First-principles data

According to PBEsol, CeThN3 (space group C2/m) has a volume of the conventional unit cell of 302.2 Å³ and a number of atoms in the cell of 20.

According to SevenNet-0 (machine-learned potential), InAu₃O₂ (indium gold oxide) (space group R3̄m, No. 166) (remark: doubtful: it relaxed to a cell whose proportions differ from the given one's by over 8%) has a volume of the conventional unit cell (hexagonal axes, Z = 3) of 351.3 Å³.

According to r²SCAN, intermetallic NbPd₄Au₃ (space group I4/mmm, No. 139) has a unit cell volume of 258.2 Å³, a number of atoms in the cell of 16 and a volume per atom of 16.14 Å³.

At the r²SCAN level, intermetallic Rh₂PtGa₂ (space group P3̄m1, No. 164) shows a unit cell volume (Z = 1) of 76.20 Å³.

According to MACE-MPA-0+D3(BJ) (machine-learned potential), Hf₂SeTe₃ (space group P3̄m1, No. 164) has a unit-cell volume of 337.6 Å³ and a number of formula units Z of 2.

According to r²SCAN, Ga₃AlAs₂Sb₂ (space group Cmm2, No. 35) has a unit cell volume of 413.1 Å³ and a number of formula units Z of 2.

According to PBE, Zr₅SiN₈ (space group F4̄3m, No. 216) has a cell volume V of 719.1 Å³ and a number of atoms in the cell of 56.

According to MS-B86bl, ErPdBi (space group F-43m) has a unit cell volume (12 atoms) of 297.0 Å³.

At the HSE06 level, Sr2LaTa3O11 (space group Immm) shows a cell volume of 487.6 Å³ and a number of atoms in the cell of 34.

According to r2SCAN+rVV10, (H₃O)₆Sn₂SbCl₁₈·24H₂O (space group P1̄, No. 2) has a conventional cell volume of 2583 Å³, a number of atoms in the cell of 234 and a volume per atom of 11.04 Å³.

At the HSE06 level, zirconium monotelluride (space group P6₃mc, No. 186) shows a volume of the conventional unit cell (4 atoms) of 112.1 Å³.

According to r²SCAN, intermetallic HfPt₅Pb₂ (space group I4/mmm, No. 139) has a unit-cell volume of 293.2 Å³ and a number of formula units Z of 2.